Calculated properties

[N12] Cs₃AuBr₂ (I4/mmm): conventional cell volume (Z = 2) = 594.7 Å³
[r2SCAN meta-GGA] CsMgH₃ (R3̄m): volume of the unit cell (hexagonal axes) = 748.3 Å³, number of atoms in the cell = 45
[r2SCAN meta-GGA] MgNi₄Si₆ (I4̄2m): conventional cell volume (Z = 2) = 299.2 Å³
[DFT (PBEsol)] In₂GaSb₃ (P3m1): unit cell volume = 195.8 Å³, number of formula units Z = 1, volume per atom = 32.63 Å³
[rev-vdW-DF2] rock-salt scandium antimonide (Fm3̄m): conventional cell volume (Z = 4) = 200.0 Å³
[r2SCANh] CdGa₁₈P₁₈S (P1): volume of the conventional unit cell = 776.3 Å³, number of formula units Z = 1
[MACE-MPA-0 (machine-learned potential)] PbGe₁₁O₁₆ (C222): cell volume = 807.0 Å³, number of formula units Z = 2
[PET-OMAD-S (machine-learned potential)] cubic gallium nitride: cell volume V = 91.07 Å³, number of formula units Z = 4, volume per atom = 11.38 Å³